Calculated properties

Q: What does r2SCAN+D3(BJ)-ATM give for Zr replacing Ti (Zr_Ti) in monoclinic V₅Ti in C2/m (1 in every 4 substituted)?
A: The density of states within about 0.4 eV of the Fermi level is 1.486 states/eV per atom.

Task: estimate the r2SCAN+rVV10 result for Pm-3m Ca3SnO(110) on F-43m BeTe(110).
Answer: work of separation 0.864 J/m², shortest distance across 2.26 Å and interface dipole -1.96 eV